Computed values

With r2SCAN with HSE06 band edges, we obtain for a Mg antisite on the Sr site in SrMgB2O5 (P2_1/c, No. 14) a transition level above valence band (+1/0) of 1.63 eV, a transition level below conduction band (+1/0) of 4.99 eV, a transition level above valence band (0/-2) of 5.78 eV and a transition level below conduction band (0/-2) of 0.84 eV.
Calculations on interstitial Al in zinc aluminate spinel with DD-RSH-CAM (remark: further charges may be stable) yield a transition level above valence band (+3/+1) of 6.19 eV, a transition level below conduction band (+3/+1) of 1.72 eV, a transition level above valence band (+1/0) of 7.84 eV and a transition level below conduction band (+1/0) of 0.07 eV.
Calculations on C on B's site next to S on N's site in BN (F-43m) with PBE0 (remark: C_B–S_N can rearrange into a lower defect) yield a transition level above valence band (+2/+1) of 4.38 eV.
Calculations on a missing O atom in Ba4Ga2O7 (P2_1/c, No. 14) (site 4e at 0.01 0.66 0.18) with DD-RSH-CAM (remark: further charges may be stable) yield a transition level above valence band (+2/0) of 4.36 eV and a transition level below conduction band (+2/0) of 2.20 eV.
Calculations on a defect pair of Ga-site Hf and O-site F in β-gallium oxide with r2SCAN meta-GGA (remark: F_O–Hf_Ga(0) has rearranged away from the named sites; at or just beyond a band edge in HSE06) yield a transition level above valence band (+2/0) of 3.30 eV.
With HSE06 hybrid DFT, we obtain for Se-site N in HgBeSe2 (Pna2_1, No. 33) (site 4a at 0.05 0.6 0.67) a transition level above valence band (+1/-1) of 0.38 eV and a transition level below conduction band (+1/-1) of 1.54 eV.
With r2SCAN with HSE06 band edges, we obtain for a missing O atom in trigonal lithium niobate (remark: further charges may be stable) a transition level above valence band (+2/+1) of 4.04 eV.
With DD-RSH-CAM, we obtain for Si-site Pt in β-silicon nitride a transition level above valence band (-1/-2) of 3.86 eV, a transition level below conduction band (-1/-2) of 3.05 eV, a transition level above valence band (-2/-3) of 4.33 eV, a transition level below conduction band (-2/-3) of 2.59 eV, a transition level above valence band (-3/-4) of 5.24 eV and a transition level below conduction band (-3/-4) of 1.68 eV.
Calculations on interstitial O in Al3NO3 glass (mean over sites) with HSE06 hybrid DFT (remark: this method failed its lab check in oxides; a learned potential made the glass; the carrier often lies away from the defect) yield a transition level above valence band (-1/-2) of 1.87 eV, a transition level below conduction band (-1/-2) of 2.70 eV, a transition level above valence band (+1/-2) of 1.91 eV and a transition level below conduction band (+1/-2) of 2.66 eV.
Calculations on interstitial Si in titanium orthosilicate (F-43m, No. 216) with DD-RSH-CAM (remark: further charges may be stable) yield a transition level above valence band (+2/+1) of 3.30 eV, a transition level below conduction band (+2/+1) of 6.18 eV, a transition level above valence band (+1/0) of 7.71 eV and a transition level below conduction band (+1/0) of 1.77 eV.
With r2SCAN meta-GGA, we obtain for In vacancy in InGaZnO4 (P2/m) (an ordered alloy) (remark: the host may rearrange around v_In(0)) a transition level above valence band (0/-2) of 0.25 eV.
With DD-RSH-CAM, we obtain for interstitial H in NbSeCl3 (P2/c) a transition level above valence band (+1/0) of 1.02 eV, a transition level below conduction band (+1/0) of 1.65 eV, a transition level above valence band (0/-1) of 2.27 eV and a transition level below conduction band (0/-1) of 0.40 eV.
Calculations on Bi-site Pb in BiSbTe3 (R3m, No. 160) with r2SCAN+rVV10 with HSE06 band edges yield a transition level above valence band (0/-1) of 0.00 eV and a transition level below conduction band (0/-1) of 0.64 eV.
Calculations on Re vacancy in TlRe3Se4Cl2 (P-1) (site 2i at 0.28 0.42 0.02) with HSE06 hybrid DFT yield a transition level above valence band (-1/-2) of 1.56 eV, a transition level below conduction band (-1/-2) of 0.63 eV, a transition level above valence band (-2/-3) of 2.09 eV and a transition level below conduction band (-2/-3) of 0.09 eV.
With DD-RSH-CAM, we obtain for interstitial Hf in Ba2HfO4 (I4/mmm, No. 139) a transition level above valence band (+4/+2) of 4.80 eV, a transition level below conduction band (+4/+2) of 1.29 eV, a transition level above valence band (+2/+1) of 5.71 eV and a transition level below conduction band (+2/+1) of 0.38 eV.
With r2SCAN+rVV10 with HSE06 band edges, we obtain for a H interstitial defect in RbDyS2 (R-3m, No. 166) (remark: 4f levels left out) a transition level above valence band (+1/-1) of 2.05 eV and a transition level below conduction band (+1/-1) of 1.14 eV.
With DD-RSH-CAM, we obtain for La on Sr's site in BaSr2O3 (Immm) a transition level above valence band (+1/0) of 5.39 eV and a transition level below conduction band (+1/0) of 0.00 eV.
Calculations on Hf-site Ta in K2HfH6 (P-62m, No. 189) with HSE06 hybrid DFT yield a transition level above valence band (+1/0) of 4.04 eV, a transition level below conduction band (+1/0) of 0.85 eV, a transition level above valence band (0/-1) of 4.36 eV and a transition level below conduction band (0/-1) of 0.52 eV.
Calculations on O-site F in barium molybdate (P2_1/m, No. 11) (site 2e at 0.36 0.25 0.01) with r2SCAN with HSE06 band edges (remark: further charges may be stable) yield a transition level above valence band (+1/0) of 4.04 eV, a transition level below conduction band (+1/0) of 1.56 eV, a transition level above valence band (0/-1) of 5.12 eV and a transition level below conduction band (0/-1) of 0.48 eV.
With r2SCAN with HSE06 band edges, we obtain for P-site O in magnesium phosphide (Ia-3, No. 206) (site 24d at 0.27 0 0.25) a transition level above valence band (+1/0) of 1.99 eV and a transition level below conduction band (+1/0) of 0.25 eV.
Calculations on F on O's site next to Ge on Al's site in α-Al2O3 (R-3c) with r2SCAN meta-GGA yield a transition level above valence band (+2/0) of 3.80 eV.
Calculations on Ag on Ga's site in Ag2Ga2SeS3 (C2) with r2SCAN with HSE06 band edges (remark: further charges may be stable) yield a transition level above valence band (-1/-2) of 1.29 eV and a transition level below conduction band (-1/-2) of 0.73 eV.
With DD-RSH-CAM, we obtain for Sn-site Sb in β-NaFeO2-type magnesium tin nitride a transition level above valence band (+1/0) of 2.68 eV and a transition level below conduction band (+1/0) of 0.03 eV.
With DD-RSH-CAM, we obtain for interstitial H in BiCuO2 (P21/m) a transition level above valence band (+1/-1) of 2.29 eV and a transition level below conduction band (+1/-1) of 0.18 eV.
Calculations on Hf on Si's site next to interstitial O in α-quartz SiO2 (P3221) with HSE06 hybrid DFT (remark: Hf_Si–O_i(+1) is lower with its parts further apart) yield a transition level above valence band (+2/+1) of 1.16 eV, a transition level below conduction band (+2/+1) of 6.63 eV, a transition level above valence band (+1/0) of 1.42 eV and a transition level below conduction band (+1/0) of 6.36 eV.
With HSE06 hybrid DFT, we obtain for Ta-site Hf in tantalum pentoxide (Cm, No. 8) (site 2a at 0.48 0 0.45) a transition level above valence band (+1/0) of 0.24 eV, a transition level below conduction band (+1/0) of 4.39 eV, a transition level above valence band (0/-1) of 0.84 eV and a transition level below conduction band (0/-1) of 3.80 eV.
With PBE0, we obtain for a defect pair of O-site N and Zn-site Al in wurtzite zinc oxide a transition level above valence band (+1/0) of 0.98 eV.
Calculations on a missing Zr atom in cubic zirconium oxysulfide with r2SCAN with HSE06 band edges yield a transition level above valence band (+2/0) of 1.53 eV, a transition level below conduction band (+2/0) of 2.01 eV, a transition level above valence band (0/-3) of 1.59 eV, a transition level below conduction band (0/-3) of 1.95 eV, a transition level above valence band (-3/-4) of 1.73 eV and a transition level below conduction band (-3/-4) of 1.81 eV.
With r2SCAN with HSE06 band edges, we obtain for S-site P in KTaS5 (P2_1/c, No. 14) (site 4e at 0.45 0.08 0.05) a transition level above valence band (+1/0) of 0.60 eV, a transition level below conduction band (+1/0) of 1.82 eV, a transition level above valence band (0/-1) of 1.00 eV and a transition level below conduction band (0/-1) of 1.42 eV.
With r2SCAN meta-GGA, we obtain for Ti on Hf's site next to a vacancy of Si in HfSiO4 (I41/amd) (remark: Ti_Hf–v_Si can rearrange into a lower defect) a transition level above valence band (-1/-3) of 1.95 eV.
Calculations on F-site O in C22H8F8 (P-1, No. 2) (site 2i at 0.24 0.8 0.23) with DD-RSH-CAM yield a transition level above valence band (0/-1) of 2.63 eV and a transition level below conduction band (0/-1) of 2.25 eV.
Calculations on a Zn antisite on the Ga site in defect chalcopyrite zinc gallium telluride (I-4, No. 82) (site 2c at 0 0.5 0.25) with HSE06 hybrid DFT yield a transition level above valence band (0/-1) of 0.05 eV and a transition level below conduction band (0/-1) of 1.76 eV.